1. TmPdSb (thulium palladium antimonide) (F$\bar{4}$3m): HSE06 V/N 23.5 Å³/atom